Sm3CuGeS7 (P63)
functional: r²SCAN
CBM effective mass: 0.81 m_e

ZrTa$_3$C$_4$ (#139)
functional: r²SCAN
volume per atom: 11.5 Å³ per atom

Mg$_{12}$RuIn$_6$ (#148)
functional: r²SCAN
V$_{zz}$ at the Ru nucleus: -2.65 ×10²¹ V/m²
Ru quadrupolar asymmetry parameter η$_Q$: 0.00
unsigned quadrupole coupling constant (QCC) of Ru: 29.4 MHz
Ru NQR frequency ν$_{NQR}$ (highest line): 8.83 MHz
V$_{zz}$ at the In nucleus: -7.38 ×10²¹ V/m²
In quadrupolar asymmetry parameter η$_Q$: 0.91

Be$_2$Zn$_2$STe$_3$ (#6)
functional: PET-OMat-S (machine-learned potential)
lowest optical-branch frequency at the BZ center (negative for an imaginary mode): 50.67 1/cm

Ti4Ge3Si (P21/m)
functional: r²SCAN
ħω_p (r²SCAN): 2.02 eV
r2SCAN resistivity of a square wire of width 8 nm at 300 K: 72.8 μΩ·cm
phonon contribution to the resistivity at 77 K (Ziman formula, r2SCAN meta-GGA): 3.17 μΩ·cm
Drude mean free time of electrons at 300 K from the r2SCAN functional: 38.6 fs
phonon-limited (1/ρ)(dρ/dT) at T = 300 K: 0.394 % per K
resistivity anisotropy ρ$_{max}$/ρ$_{min}$ (r2SCAN): 1.09

LiCu$_5$F$_{12}$ (#65)
functional: HSE
calculated bandgap energy: 0.00 eV

wurtzite GaN (#186), silicon-carbon pair (SiGa–CGa)
functional: HSE
remark: at or just beyond a band edge in HSE06
(+/0) charge transition level above the VBM: 3.27 eV
(+/0) charge transition level below the CBM: -0.07 eV

Ca$_2$CuInS$_4$ (#121)
functional: PET-MAD-S 1.6 (machine-learned potential)
K$_0$: 52 GPa